Computed values

[HSE06 hybrid DFT] SnIn2ZnN4 in I-42m: computed bandgap energy = 0.8 eV
[PET-OMat-S (machine-learned potential)] Ge2SnSeTe2 in Immm: bulk elastic modulus = 45 GPa
[r2SCAN+U] WAlCa2O6 in P2_1/c: bulk elastic modulus = 189 GPa
[r2SCAN with HSE06 band edges] Y6SeO12 in R-3, Y-site Mg (Mg(Y)), reservoirs: phases into which the host would decompose (remark: further charges may be stable): ΔE_f(q = +1) with the Fermi energy at the VBM = 0.64 eV, ΔE_f(q = 0) with the Fermi energy at the VBM = 1.80 eV, ΔE_f(q = -1) with the Fermi energy at the VBM = 2.96 eV
[r2SCAN+rVV10] C13H15Cl4NO4 in P2_1: avg. Bader vol. (C) = 8.5 Å3, avg. Bader vol. (H) = 5.7 Å3, avg. Bader vol. (O) = 16.3 Å3, avg. Bader vol. (N) = 13.2 Å3, avg. Bader vol. (Cl) = 29.1 Å3
[r2SCAN+rVV10] Ba2BiF2 in I4/mmm: volume = 28 Å³/atom
[HSE06 hybrid DFT] WCa2SrN4 in Pmn2_1: computed smallest valence-to-conduction band gap at the same k-point = 3.755 eV, median photon energy of the optical transitions = 7.721 eV
[r2SCAN + spin-orbit coupling] Mg2P2Se6 in R-3, holes: (PF/τ)_max (300 K) = 15 ×10¹⁰ W/(m K² s), (PF/τ)_max (600 K) = 24 ×10¹⁰ W/(m K² s), (PF/τ)_max (900 K) = 28 ×10¹⁰ W/(m K² s)
[HSE06@PBE] ordered Sr0.75Ca0.25Se in Pm-3m, shear strain of +2.25% between the [110] and [001] directions: computed smallest valence-to-conduction band gap at the same k-point = 3.036 eV
[HSE06 hybrid DFT] PdHgCs2F6 in I4/mmm: computed minimum vertical gap between the valence and conduction bands = 3.16 eV, computed E_g (with SOC) = 2.93 eV, computed smallest direct gap including spin–orbit coupling (SOC) = 3.14 eV
[r2SCAN + spin-orbit coupling] WYN3 in R3c: undoped electrical conductivity over relaxation time at 900 K = 0.00064 ×10¹⁸ per Ω m s
[r2SCAN meta-GGA] NpCr2Si2C in P4/mmm: magnetic polarization J = 0.99 T, spin polarisation P(E_F) = 19 %
[r2SCAN meta-GGA] BaMnGa3 in Pm-3m: number of 4p electrons per gallium atom in filled states = 2.2, centre of gravity of the occupied Ga 4p states with respect to the Fermi energy = -2.12 eV
[DFT (PBEsol)] Cu2InGaS4 in I-4: static k value = 10
[HSE06 hybrid DFT] AgLa2P2O in C2/m, (20-1) facet, terminated by La over P, from the bulk band edges: CBM depth below vacuum = 3.6 eV
[r2SCAN meta-GGA] Ti2SrBa2O7 in I4/mmm, (001) facet: semilocal ionisation potential IP = E_vac − E_V = 3.29 eV, surface electron affinity χ from a semilocal functional = 0.94 eV